Task: estimate the optPBE-vdW result for LaAuSe2 (space group Pc).
Answer: volume of the unit cell (Z = 2) 256.9 Å³

Task: estimate the rVV10 result for ScMg2As2 (space group P-3m1).
Answer: volume of the unit cell (5 atoms) 107.0 Å³

Q: What does DFT-PBEsol give for ScGaAl6N8 (space group Pm)?
A: The volume of the unit cell (16 atoms) is 176.3 Å³.

Q: What does DFT (r2SCAN) give for YSiB3O8 (space group P21/c)?
A: The volume of the unit cell is 494.0 Å³, the number of formula units Z is 4 and the volume per atom is 9.500 Å³.

Q: What does DFT (r2SCAN) give for PdAgNaCl6 (space group P312)?
A: The volume of the unit cell (Z = 1) is 202.0 Å³.

Q: What does DFT (r2SCAN) give for magnesium boron nitride (space group P4/mmm)?
A: The volume of the unit cell is 74.63 Å³, the number of atoms in the cell is 7 and the volume per atom is 10.66 Å³.

Task: estimate the DFT (LDA) result for ZrCu2P2 (space group P-3m1).
Answer: volume of the unit cell 73.11 Å³ and number of formula units Z 1

Task: estimate the MACE-MPA-0+D3(BJ) (machine-learned potential) result for Ga3Al5In2N10 (space group Pm).
Answer: volume of the unit cell 189.8 Å³ and number of formula units Z 1

Q: What does DFT (r2SCAN) give for bct indium?
A: The volume of the unit cell (2 atoms) is 52.57 Å³.

Q: What does DFT (r2SCAN) give for Sc2SbSe (space group P-6m2)?
A: The volume of the unit cell is 93.63 Å³ and the number of formula units Z is 1.

Q: What does PET-OMat-S (machine-learned potential) give for Hg3SeTe2 (space group I-4m2)?
A: The volume of the unit cell is 418.0 Å³ and the number of atoms in the cell is 12.

Q: What does r²SCAN-L give for TaLaPO (space group P4/nmm)?
A: The volume of the unit cell (8 atoms) is 149.5 Å³.

Task: estimate the DFT-PBEsol result for HgPb3S2Te2 (space group P3m1).
Answer: volume of the unit cell (8 atoms) 285.4 Å³ and volume per atom 35.68 Å³

Q: What does PET-MAD-S 1.6 (machine-learned potential) give for Ga3NPAs (space group Cm)?
A: The volume of the unit cell is 210.9 Å³ and the number of formula units Z is 2.

Q: What does DFT-PBEsol give for Ti2NbSi2Ge (space group P2/m)?
A: The volume of the unit cell (6 atoms) is 90.93 Å³.

Q: What does DFT (r2SCAN) give for AlK2SiB6 (space group R3m)?
A: The volume of the unit cell (hexagonal axes) is 420.3 Å³, the number of atoms in the cell is 30 and the volume per atom is 14.01 Å³.

Q: What does DFT (r2SCAN) give for AuGa (space group Pnma)?
A: The volume of the unit cell is 141.9 Å³, the number of formula units Z is 4 and the volume per atom is 17.74 Å³.

Task: estimate the r²SCAN+rVV10 result for antiperovskite Ba3SnO (space group Pm-3m).
Answer: volume of the unit cell (5 atoms) 160.7 Å³

Q: What does r²SCAN+rVV10 give for Rb3Sm2TmTe6 (space group C2/m)?
A: The volume of the unit cell (24 atoms) is 893.3 Å³.

Task: estimate the r²SCAN+rVV10 result for C10H14ClMnN5O5 (space group P-1).
Answer: volume of the unit cell (72 atoms) 682.6 Å³

Q: What does DFT-PBEsol give for α-cesium chloride?
A: The volume of the unit cell is 67.33 Å³ and the number of formula units Z is 1.

Q: What does DFT (r2SCAN) give for LiCsCl2 (space group P4/nmm)?
A: The volume of the unit cell is 228.3 Å³ and the number of formula units Z is 2.

Q: What does r²SCAN+rVV10 give for vanadium ditelluride (space group P-3m1)?
A: The volume of the unit cell is 78.03 Å³, the number of formula units Z is 1 and the volume per atom is 26.01 Å³.

Task: estimate the PET-OMAD-S (machine-learned potential) result for MgGaScO4 (space group R3m).
Answer: volume of the unit cell (hexagonal axes) 236.0 Å³ and number of atoms in the cell 21

Q: What does DFT (LDA) give for fluorite cadmium fluoride (space group Fm-3m)?
A: The volume of the unit cell is 149.6 Å³, the number of atoms in the cell is 12 and the volume per atom is 12.47 Å³.

Task: estimate the hybrid DFT (HSE06) result for Sr7ZnMn16F48 (space group P-31m).
Answer: volume of the unit cell (Z = 1) 1080 Å³ and volume per atom 15.00 Å³

Task: estimate the revTPSS result for Sc3BePS4 (space group P-43m).
Answer: volume of the unit cell 176.3 Å³ and number of atoms in the cell 9

Task: estimate the MACE-MPA-0 (machine-learned potential) result for Li2RbI3 (space group Immm).
Answer: volume of the unit cell 441.7 Å³ and number of atoms in the cell 12

Task: estimate the DFT (r2SCAN) result for Zr3HfO8 (space group P1).
Answer: volume of the unit cell (12 atoms) 136.0 Å³

Q: What does vdW-DF-C09 give for indium antimonide (space group P4/mmm)?
A: The volume of the unit cell is 57.77 Å³ and the number of atoms in the cell is 2.

Q: What does rVV10 give for HfP2O6F2 (space group P-3m1)?
A: The volume of the unit cell is 151.8 Å³ and the number of atoms in the cell is 11.

Task: estimate the DFT-PBEsol result for aluminum (space group R-3m).
Answer: volume of the unit cell (hexagonal axes, 36 atoms) 835.6 Å³